First-principles data

Within MACE-MPA-0 (machine-learned potential), Cd3WN4 (space group I-42m) is found to have a cell volume of 252.6 Å³ and a number of formula units Z of 2.
Within r2SCAN meta-GGA, Ti6FeGa2 (space group P-62m) is found to have a cell volume V (Z = 1) of 142.2 Å³ and a volume per atom of 15.80 Å³.